DFT results

Ni₂SrSi₂ (Fddd, No. 70)
functional: r²SCAN
wavelength (dip in reflectance): 550 nm
reflectance (dip in reflectance): 36 %

CuPdRh₂Sc₄ (R3̄m, No. 166)
functional: r²SCAN
wavelength (dip in reflectance): 480 nm
reflectance (dip in reflectance): 29 %

Rh₄CaSi₂ (P4₂/mnm, No. 136)
functional: r²SCAN
wavelength (dip in reflectance): 600 nm
reflectance (dip in reflectance): 56 %

RuNi₃La₂ (R3̄m, No. 166)
functional: r²SCAN
wavelength (dip in reflectance): 520 nm
reflectance (dip in reflectance): 53 %